At the r²SCAN level, F on S's site next to interstitial H in 2H-MoS2 (space group P63/mmc) shows a pair binding energy for F_{S}^+1 + H_{i}^+1 ⇌ (F_{S}–H_{i})^+2 (positive = bound) of -0.12 eV, a pair binding energy for F_{S}^0 + H_{i}^0 ⇌ (F_{S}–H_{i})^0 (positive = bound) of 1.07 eV and a pair binding energy for F_{S}^0 + H_{i}^-1 ⇌ (F_{S}–H_{i})^-1 (positive = bound) of 1.06 eV.
According to r²SCAN, orthorhombic intermetallic Sc2IrAuGa4 (space group Amm2) has a worst-axis ρ_0λ of 27.9 ×10⁻¹⁶ Ω m².
According to RPBE, the (11-21) surface of hexagonal Pd2Ge (space group P-62m) (remark: on the second side of (11−21), next to Pd) has a DFT-RPBE CH4 dissociation barrier starting from the gas-phase molecule of 1.17 eV, a CH4 dissociation TS energy (RPBE) of 1.17 eV and a final-state energy E_FS for CH4 dissociation (adjacent fragments, RPBE) of 0.86 eV.
According to r2SCAN with HSE06 band edges, a S monovacancy in monoclinic calcium thiocyanate (Ca(SCN)2) (space group C2/c) (equilibrated with the crystal's decomposition phases) (remark: further charges may be stable) has a formation energy with the Fermi level at midgap of 1.49 eV.
At the SevenNet-0 (machine-learned potential) level, tetragonal hafnium nickel silicide HfNi2Si2 (space group I4/mmm) (under 10 GPa) (remark: without LO-TO splitting) shows a highest Γ-point phonon frequency of 552 1/cm.
At the HSE06 level, an orthorhombic rubidium platinum uranium sulfide Rb2Pt3US6(011) slab (space group Fmmm) (terminated by 2 S over RbS, from the bulk band edges) shows a CBM depth below vacuum of 3.6 eV.
According to r2SCAN + spin-orbit coupling, electrons in the conduction band of tetragonal Ba2InO3Br (space group P4/nmm) has a maximum S²σ/τ at room temperature of 2.7 ×10¹⁰ W/(m K² s), a maximum S²σ/τ at 600 K of 8.1 ×10¹⁰ W/(m K² s) and a maximum S²σ/τ at 900 K of 15 ×10¹⁰ W/(m K² s).
At the r2SCAN with HSE06 band edges level, substitutional Li on the Ca site in trigonal Ca3SeS2 (space group P-3m1) (2d site at (1/3, 2/3, 0.33), at the chemical potential limit minimizing the defect formation energy) (remark: further charges may be stable) shows a defect formation energy ΔH_D,q (q = +1, E_F = E_V) of 1.97 eV, a defect formation energy ΔH_D,q (q = 0, E_F = E_V) of 1.04 eV and a defect formation energy ΔH_D,q (q = -1, E_F = E_V) of 1.67 eV.
According to r²SCAN, Cd5Mg2Se2Te5 (space group R3m) has an effective mass of electrons of 0.15 mₑ.
At the r²SCAN level, tetragonal Ra2Cu3O4Cl2 (space group I4/mmm) shows a heat of formation of -1.7 eV/atom.
According to r2SCAN+rVV10, monoclinic C8H4N2 (space group P21/c) has a bulk modulus of 13 GPa.
According to r²SCAN, a randomly mixed alloy of LaAuGe0.5Sn0.5 (space group P63mc) has an average Au–Ge nearest-neighbor distance of 2.64 Å and an average Au–Sn nearest-neighbor distance of 2.76 Å.